| Crystal | Space group | Functional | Result |
|---|---|---|---|
| Zr2N2Se | P63/mmc | r²SCAN | conventional cell volume 153.3 Å³; number of atoms in the cell 10 |
| Al2HfMoO8 | Cm | PBEsol | conventional cell volume (24 atoms) 284.6 Å³; volume per atom 11.86 Å³ |
| half-Heusler TiNiGe | F-43m | r²SCAN | conventional cell volume (Z = 4) 177.5 Å³ |
| In2NP | P-4m2 | RPBE | conventional cell volume (4 atoms) 87.29 Å³ |
| ScTe2 | Pnma | r2SCAN+rVV10 | conventional cell volume 747.8 Å³; number of atoms in the cell 24 |
| Tl4Cl3Br | Pmmm | PBE | conventional cell volume 247.2 Å³; number of formula units Z 1; volume per atom 30.90 Å³ |
| CaMg2Se3 | Immm | PBEsol | conventional cell volume 263.6 Å³; number of atoms in the cell 12; volume per atom 21.97 Å³ |
| Co5NiCu | I4mm | EAM (force field) | conventional cell volume 156.9 Å³; number of atoms in the cell 14 |
| Ag2CO3 | P31c | r²SCAN | conventional cell volume (Z = 6) 460.8 Å³ |
| alpha-MnSO4 | - | PBEsol | conventional cell volume (Z = 4) 289.0 Å³ |
| ZrNbC2 | P4/mmm | r²SCAN | conventional cell volume 145.6 Å³; number of atoms in the cell 12 |
| ZnNbCu4 | F-43m | PET-OMat-S (machine-learned potential) | conventional cell volume (24 atoms) 320.8 Å³ |